| compound | symmetry | theory | ratio of the DMFT effective mass to the band mass | DMFT Sommerfeld coefficient per mole of formula units [mJ/(mol K²)] | instantaneous local moment from dynamical mean-field theory [μ_B] | local magnetic moment at long times in dynamical mean-field theory [μ_B] | PM-state E_gap (DMFT) [eV] |
|---|---|---|---|---|---|---|---|
| Ba2 Cd1 O6 Ru1 | Fm-3m | PBEsol+DMFT at 600 K, paramagnetic | 2.12 | 62.5 | 2.083 | 1.41 | 0.0 |